Q: What does DFT (PBEsol) give for B2 RhMn (remark: not the ground state; doubtful: the cell's symmetry or starting geometry may have kept it from a lower structure)?
A: The conventional cell volume is 26.58 Å³, the number of formula units Z is 1 and the volume per atom is 13.29 Å³.

Q: What does hybrid DFT (HSE06) give for RuPdAs [F-43m]?
A: The conventional cell volume is 186.1 Å³ and the number of formula units Z is 4.